baddeleyite-type niobium(V) oxynitride in P2_1/c, No. 14 / r2SCAN+rVV10 / G: 126 GPa / Young's modulus E: 328 GPa
Cu3In3Ga2P2S6 in I-42m, No. 121 / r2SCAN+rVV10 / G: 33 GPa / Young's modulus E: 87 GPa
AgHg2InS4 in I-42m, No. 121 / r2SCAN+rVV10 / G: 13 GPa / Young's modulus E: 36 GPa
Ti2MoPt in Fm-3m / r2SCAN / G: 96.1 GPa / Young's modulus E: 250 GPa / Poisson ratio (ν): 0.30 / ρ: 10.5 g cm⁻³ / bulk modulus under hydrostatic loading: 208 GPa / universal anisotropy factor AU: 0.37
ScPt2Zn in P4/mmm, No. 123 / r2SCAN / G: 55.6 GPa / Young's modulus E: 150 GPa / Poisson ratio (ν): 0.35 / ρ: 13.1 g cm⁻³ / bulk modulus under hydrostatic loading: 168 GPa / universal anisotropy factor AU: 2.3
Na6Ti2O7 in P2/c, No. 13 / r2SCAN / G: 26 GPa / Young's modulus E: 67 GPa
IrSi2 in Cmce, No. 64 / r2SCAN / G: 95.8 GPa / Young's modulus E: 250 GPa / Poisson ratio (ν): 0.31 / ρ: 9.36 g cm⁻³ / bulk modulus under hydrostatic loading: 214 GPa / universal anisotropy factor AU: 0.05
ScTi3Ru4 in Pmmm / r2SCAN / G: 104 GPa / Young's modulus E: 268 GPa / Poisson ratio (ν): 0.29 / ρ: 8.28 g cm⁻³ / bulk modulus under hydrostatic loading: 208 GPa / universal anisotropy factor AU: 0.41
Sc2HfGa9 in P4/mmm, No. 123 / r2SCAN / G: 34.9 GPa / Young's modulus E: 92.6 GPa / Poisson ratio (ν): 0.33 / ρ: 7.35 g cm⁻³ / bulk modulus under hydrostatic loading: 89.6 GPa / universal anisotropy factor AU: 0.30
Tc2Se3S in P-1, No. 2 / r2SCAN+rVV10 / G: 31 GPa / Young's modulus E: 78 GPa
Ca2GdRuO6 in P2_1/c, No. 14 / r2SCAN / G: 70 GPa / Young's modulus E: 181 GPa
RbSbB2O6 in Cc / r2SCAN / G: 38.0 GPa / Young's modulus E: 96.1 GPa / Poisson ratio (ν): 0.26 / ρ: 4.21 g cm⁻³ / bulk modulus under hydrostatic loading: 61.9 GPa / universal anisotropy factor AU: 7.3
CaSnI4 in C2/m, No. 12 / r2SCAN+rVV10 / G: 7.7 GPa / Young's modulus E: 19.7 GPa / Poisson ratio (ν): 0.27 / ρ: 4.55 g cm⁻³ / bulk modulus under hydrostatic loading: 14.1 GPa / universal anisotropy factor AU: 1.2
ScInTe2 in R-3m / r2SCAN+rVV10 / G: 24.4 GPa / Young's modulus E: 60.0 GPa / Poisson ratio (ν): 0.23 / ρ: 5.72 g cm⁻³ / bulk modulus under hydrostatic loading: 36.6 GPa / universal anisotropy factor AU: 1.3
ScZn12 in I4/mmm, No. 139 / r2SCAN / G: 58.1 GPa / Young's modulus E: 146 GPa / Poisson ratio (ν): 0.25 / ρ: 7.22 g cm⁻³ / bulk modulus under hydrostatic loading: 97.3 GPa / universal anisotropy factor AU: 0.18
Ba3Ru2O9 in R-3c, No. 167 / r2SCAN / G: 31 GPa / Young's modulus E: 83 GPa
CaRh4P3 in P4/mmm, No. 123 / r2SCAN / G: 88 GPa / Young's modulus E: 224 GPa
Sc2TaNbGe2 in P-4m2, No. 115 / r2SCAN / G: 49.9 GPa / Young's modulus E: 132 GPa / Poisson ratio (ν): 0.32 / ρ: 7.42 g cm⁻³ / bulk modulus under hydrostatic loading: 124 GPa / universal anisotropy factor AU: 6.6
Ca2CeO4 in Pbam / r2SCAN / G: 55 GPa / Young's modulus E: 143 GPa
ErCuGe in P6_3mc, No. 186 / r2SCAN / G: 64 GPa / Young's modulus E: 157 GPa
NaMo2O4 in P-1 / r2SCAN / G: 54 GPa / Young's modulus E: 138 GPa
Tl2Ni2O7 in C2, No. 5 / r2SCAN+U / G: 24 GPa / Young's modulus E: 63 GPa
Mg2HgCdTe4 in Pmn21 / r2SCAN+rVV10 / G: 13 GPa / Young's modulus E: 34 GPa
Mn2VO5 in C2/c, No. 15 / r2SCAN / G: 53 GPa / Young's modulus E: 137 GPa
NaVOF4·H2O in Pna2_1, No. 33 / r2SCAN / G: 10.8 GPa / Young's modulus E: 27.6 GPa / Poisson ratio (ν): 0.28 / ρ: 2.67 g cm⁻³ / bulk modulus under hydrostatic loading: 19.6 GPa / universal anisotropy factor AU: 0.28
ZrTi2In in P4/mmm / r2SCAN / G: 30.4 GPa / Young's modulus E: 82.6 GPa / Poisson ratio (ν): 0.36 / ρ: 6.32 g cm⁻³ / bulk modulus under hydrostatic loading: 96.4 GPa / universal anisotropy factor AU: 17
Y4Pd2Zn in R-3m, No. 166 / r2SCAN / G: 24.4 GPa / Young's modulus E: 65.6 GPa / Poisson ratio (ν): 0.34 / ρ: 6.19 g cm⁻³ / bulk modulus under hydrostatic loading: 70.0 GPa / universal anisotropy factor AU: 0.81
Zn3TeSe2 in Cc, No. 9 / r2SCAN+rVV10 / G: 28 GPa / Young's modulus E: 73 GPa
Mg2CrO4 in C2/c, No. 15 / r2SCAN+U / G: 77.0 GPa / Young's modulus E: 200 GPa / Poisson ratio (ν): 0.30 / ρ: 3.77 g cm⁻³ / bulk modulus under hydrostatic loading: 164 GPa / universal anisotropy factor AU: 0.78
aurous iodide in P4_2/ncm, No. 138 / r2SCAN+rVV10 / G: 8 GPa / Young's modulus E: 21 GPa
YIrSi in Pnma, No. 62 / r2SCAN / G: 80.0 GPa / Young's modulus E: 204 GPa / Poisson ratio (ν): 0.28 / ρ: 9.56 g cm⁻³ / bulk modulus under hydrostatic loading: 151 GPa / universal anisotropy factor AU: 0.71
C2H10CeCl3O3 in P-1, No. 2 / r2SCAN+rVV10 / G: 7.5 GPa / Young's modulus E: 19.8 GPa / Poisson ratio (ν): 0.32 / ρ: 2.42 g cm⁻³ / bulk modulus under hydrostatic loading: 16.5 GPa / universal anisotropy factor AU: 4.0